First-principles data

Compound & Symmetry & System & Functional & Result \\
\hline
OSiTi$_2$ & R3m & - & HSE12 & density of states within about 0.2 eV of the Fermi energy 0.357 states/eV per atom; ⟨v$_F$⟩ 4.034 10⁵ m/s \\
ZnPbTe2 & P4/mmm & - & WC & density of states within about 0.2 eV of the Fermi energy 0.304 states/eV per atom; ⟨v$_F$⟩ 5.643 10⁵ m/s \\
Ag$_7$Cu$_3$ & P4/mmm & - & r²SCAN+SOC & density of states within about 0.2 eV of the Fermi energy 0.279 states/eV per atom \\
CLiNiRh$_2$ & P4/mmm & - & r²SCAN & density of states within about 0.2 eV of the Fermi energy 0.808 states/eV per atom \\
AlCdNi$_2$ & P4/mmm & - & TM & density of states within about 0.2 eV of the Fermi energy 0.554 states/eV per atom; ⟨v$_F$⟩ 5.045 10⁵ m/s \\
Mn$_2$NbZr & P4/mmm & - & rev-vdW-DF2 & density of states within about 0.2 eV of the Fermi energy 0.837 states/eV per atom; ⟨v$_F$⟩ 3.607 10⁵ m/s; degree of spin polarisation around E$_F$ -19.81 %; maximum local spin moment 0.266 μ_B \\
TiNb3 & Fm-3m & (110) surface, 13.8 Å film & HSE06 & density of states within about 0.2 eV of the Fermi energy 1.204 states/eV per atom \\
CaGeZn & P-62m & (10-10) surface plane, film 17.9 angstroms in thickness & PBEsol & density of states within about 0.2 eV of the Fermi energy 0.227 states/eV per atom \\